DFT results

[r2SCAN meta-GGA] sulvanite-type Cu3TaSe4 (P-43m): bulk modulus = 38 GPa
[r2SCAN meta-GGA] LaPd2Si3 (I4/mmm): nearest neighbours (Si–Si) = 2.33 Å, nearest neighbours (Pd–Si) = 2.42 Å, nearest neighbours (La–Si) = 3.21 Å
[HSE06 hybrid DFT] orthorhombic chromium orthovanadate: calculated least direct gap = 4.02 eV
[r2SCAN meta-GGA] LaNi6Cu6 (Immm): volume = 12.6 Å³ per atom